Calculated properties

With HSE06 + SOC, we obtain for mobile holes (h⁺) in Tl₂P₂S₆ (Immm) a Seebeck coefficient at 600 K and a carrier concentration of 1e+18 cm⁻³ of 752 μV/K, a Seebeck coefficient at 600 K and a carrier concentration of 1e+19 cm⁻³ of 554 μV/K, a Seebeck coefficient at 600 K and a carrier concentration of 1e+20 cm⁻³ of 355 μV/K and a Seebeck coefficient at 600 K and a carrier concentration of 1e+21 cm⁻³ of 154 μV/K.